- rhombohedral AlS (No. 160): rev-vdW-DF2 net spin moment 0.00 μB/atom
- orthorhombic Na2LiAlP2 (No. 64), free holes: r2SCAN+SOC S at carrier concentration 1e+18 cm⁻³ and T = 600 K 723 μV/K, S at carrier concentration 1e+19 cm⁻³ and T = 600 K 524 μV/K, S at carrier concentration 1e+20 cm⁻³ and T = 600 K 327 μV/K, S at carrier concentration 1e+21 cm⁻³ and T = 600 K 138 μV/K